Simulation summary

With r²SCAN+rVV10 with the gap of HSE06, with independent particles, we obtain for zinc tetracyanoborate (P-3m1) a largest principal value of the long-wavelength refractive index n∞ of 1.63 and an E0 (Wemple-DiDomenico model) of 11.2 eV. Calculations on CaMgGeO4 olivine with r²SCAN with the gap of HSE06, with independent particles yield a largest principal value of the long-wavelength refractive index n∞ of 1.73 and an E0 (Wemple-DiDomenico model) of 11.3 eV.